DFT results

With r2SCAN with HSE06 band edges, we obtain for nitrogen on the sulfur site (N_S) in Ag2Ga2Se3S in #5 (in the growth that favours it most) a formation energy with Fermi level at valence band top (charge +1) of 3.35 eV, a formation energy with Fermi level at valence band top (charge 0) of 2.67 eV and a formation energy with Fermi level at valence band top (charge -1) of 3.20 eV. With r2SCAN with HSE06 band edges, we obtain for fluorine on the oxygen site (F_O) in Pb4Zr3TiO12 in #1 (site 1a at 0.5 0.91 0.01, in the growth that favours it most) (remark: further charges may be stable) a formation energy with Fermi level at valence band top (charge +1) of -2.13 eV. Calculations on fluorine on the oxygen site (F_O) in K2Na4Be2O5 in #136 (site 8j at 0.23 0.23 0.36, in the growth that favours it most) with r2SCAN with HSE06 band edges (remark: further charges may be stable) yield a formation energy with Fermi level at valence band top (charge +1) of -1.81 eV and a formation energy with Fermi level at valence band top (charge -1) of 6.46 eV. Calculations on gallium on the aluminum site (Ga_Al) in GaAlSb2 in #122 (in the growth that favours it most) with r2SCAN+rVV10 with HSE06 band edges yield a formation energy with Fermi level at valence band top (charge 0) of -0.02 eV and a formation energy with Fermi level at valence band top (charge -2) of 3.62 eV. Calculations on carbon on the antimony site (C_Sb) in Al2SbAs in #115 (in the growth that favours it most) with r2SCAN+rVV10 with HSE06 band edges yield a formation energy with Fermi level at valence band top (charge 0) of 1.74 eV and a formation energy with Fermi level at valence band top (charge -1) of 1.79 eV. With r2SCAN with HSE06 band edges, we obtain for magnesium on the yttrium site (Mg_Y) in monoclinic YNbO4 (in the growth that favours it most) a formation energy with Fermi level at valence band top (charge -1) of 3.39 eV. With r2SCAN with HSE06 band edges, we obtain for nickel on the lutetium site (Ni_Lu) in LuY3O6 in #5 (site 2a at 0 0 0, in the growth that favours it most) (remark: further charges may be stable) a formation energy with Fermi level at valence band top (charge +3) of -0.21 eV, a formation energy with Fermi level at valence band top (charge +1) of 1.01 eV, a formation energy with Fermi level at valence band top (charge 0) of 2.24 eV, a formation energy with Fermi level at valence band top (charge -1) of 4.09 eV, a formation energy with Fermi level at valence band top (charge -2) of 8.31 eV and a formation energy with Fermi level at valence band top (charge -3) of 13.35 eV. Calculations on the mercury self-interstitial (Hg_i) in Rb2Hg3S4 in #72 (in the growth that favours it most) with r2SCAN+rVV10 with HSE06 band edges (remark: further charges may be stable) yield a formation energy with Fermi level at valence band top (charge +2) of -1.05 eV and a formation energy with Fermi level at valence band top (charge 0) of 2.06 eV. With r2SCAN with HSE06 band edges, we obtain for B on Dy's site in Dy2O3 in Ia-3 (site 8a at 0 0 0, in the growth that favours it most) a formation energy with Fermi level at valence band top (charge +4) of 0.34 eV, a formation energy with Fermi level at valence band top (charge +3) of 0.94 eV, a formation energy with Fermi level at valence band top (charge +2) of 1.74 eV, a formation energy with Fermi level at valence band top (charge +1) of 1.81 eV, a formation energy with Fermi level at valence band top (charge 0) of 3.13 eV and a formation energy with Fermi level at valence band top (charge -1) of 8.17 eV. Calculations on a silicon-site vacancy (V_Si) in Pr5Si2O8(SeO3)3F in #2 (site 2i at 0.12 0.72 0.38, in the growth that favours it most) with r2SCAN with HSE06 band edges yield a formation energy with Fermi level at valence band top (charge +3) of -0.84 eV, a formation energy with Fermi level at valence band top (charge +2) of 0.56 eV, a formation energy with Fermi level at valence band top (charge +1) of 3.15 eV, a formation energy with Fermi level at valence band top (charge 0) of 4.53 eV, a formation energy with Fermi level at valence band top (charge -1) of 7.07 eV and a formation energy with Fermi level at valence band top (charge -2) of 9.01 eV. With r2SCAN+rVV10 with HSE06 band edges, we obtain for fluorine on the tellurium site (F_Te) in LaSb3Te6 in #11 (site 2e at 0.6 0.25 0.92, in the growth that favours it most) a formation energy with Fermi level at valence band top (charge +1) of 1.07 eV, a formation energy with Fermi level at valence band top (charge 0) of 1.46 eV and a formation energy with Fermi level at valence band top (charge -1) of 1.86 eV. Calculations on fluorine on the sulfur site (F_S) in CsCuS4 in #19 (site 4a at 0.18 0.9 0.1, in the growth that favours it most) with r2SCAN+rVV10 with HSE06 band edges yield a formation energy with Fermi level at valence band top (charge +1) of 0.75 eV, a formation energy with Fermi level at valence band top (charge 0) of 1.30 eV and a formation energy with Fermi level at valence band top (charge -1) of 2.66 eV. Calculations on Sb vacancy in Li3DySb2 in P-3m1 (in the growth that favours it most) with r2SCAN with HSE06 band edges (remark: further charges may be stable) yield a formation energy with Fermi level at valence band top (charge +2) of 1.29 eV, a formation energy with Fermi level at valence band top (charge +1) of 0.70 eV and a formation energy with Fermi level at valence band top (charge 0) of 0.81 eV. With r2SCAN with HSE06 band edges, we obtain for N on O's site in CaS3O10 in P21/c (site 4e at 0.18 0.65 0.35, in the growth that favours it most) a formation energy with Fermi level at valence band top (charge +1) of 3.02 eV, a formation energy with Fermi level at valence band top (charge 0) of 3.27 eV and a formation energy with Fermi level at valence band top (charge -1) of 5.56 eV. With r2SCAN+rVV10 with HSE06 band edges, we obtain for cobalt on the vanadium site (Co_V) in α-V2O5 in #59 (in the growth that favours it most) (remark: further charges may be stable) a formation energy with Fermi level at valence band top (charge -2) of 8.62 eV. With r2SCAN with HSE06 band edges, we obtain for Pt vacancy in PtSnTe in Pca21 (in the growth that favours it most) a formation energy with Fermi level at valence band top (charge 0) of 1.96 eV, a formation energy with Fermi level at valence band top (charge -1) of 2.39 eV and a formation energy with Fermi level at valence band top (charge -2) of 2.85 eV.